Calculated properties

non-crystalline Hf23.7Zr6.8Al3.4O66.1 / r2SCAN+rVV10 (remark: a learned potential made the glass) / mean Born effective charge (BEC) on aluminum atoms 3.00 e / mean Born effective charge (BEC) on hafnium atoms 4.98 e / mean Born effective charge (BEC) on oxygen atoms -2.47 e / mean Born effective charge (BEC) on zirconium atoms 5.10 e
Na2LiRuF6 (P2_1/c) / r²SCAN / ruthenium site moment 0.64 Bohr magnetons